{"compound": "Ta2MoC2Si", "space_group": "I4mm", "method": "DFT (PBEsol)", "compression modulus [GPa]": 226}
{"compound": "InMoO4F", "space_group": "C2/m", "system": "+3% uniaxial strain along [001]", "method": "HSE06+BSE", "remark": "doubtful: the k-points may have missed a band edge, or a crossing of bands", "lowest direct exciton binding energy [eV]": 2.207}